Computed values

r2SCAN meta-GGA run on hexagonal Sc6PtTe2 (P-62m, no. 189) finished: cell volume per atom = 22.2 Å³ per atom